- Ag3GeCl2F6 [C2/m]: r2SCAN nearest-neighbour Ge–F distance 1.79 Å, nearest-neighbour Ag–F distance 2.45 Å, nearest-neighbour Ag–Cl distance 2.46 Å
- lead sulphide (PbS) [No. 11]: r2SCAN+rVV10 nearest-neighbour Pb–S distance 2.70 Å